Simulation summary

When YAgZn4 [P6/mmm] is calculated with DFT (r2SCAN), the energy above hull is 46 meV/atom, the cohesive energy is 2.42 eV/atom, the states at Fermi level is 0.42 per eV per atom, the unenhanced Sommerfeld coefficient is 5.94 mJ/(mol K²) and the density is 7.23 g/cm³.
We ran r2SCAN+rVV10 on Ba<sub>3</sub>Ge<sub>2</sub>Te<sub>6</sub> [I4/mmm, no. 139] and found that its energy above hull is 125 meV/atom, its cohesive energy is 3.81 eV/atom, its states at Fermi level is 0.22 per eV per atom, its unenhanced Sommerfeld coefficient is 5.6 mJ/(mol K²), its density is 5.38 g/cm³ and its formation energy with spin-orbit coupling is -1.097 eV/atom.
We ran DFT (r2SCAN) on ordered ScPd<sub>2</sub>Ga<sub>0.5</sub>Al<sub>0.5</sub> [P4/mmm, no. 123] and found that its energy above hull is 1 meV/atom, its cohesive energy is 4.78 eV/atom, its states at Fermi level is 0.47 per eV per atom, its unenhanced Sommerfeld coefficient is 4.44 mJ/(mol K²) and its density is 7.98 g/cm³.
We ran DFT (r2SCAN) on NiAgIn [Cmcm, no. 63] and found that its energy above hull is 105 meV/atom, its cohesive energy is 3.35 eV/atom, its states at Fermi level is 0.46 per eV per atom, its unenhanced Sommerfeld coefficient is 3.24 mJ/(mol K²) and its density is 9.72 g/cm³.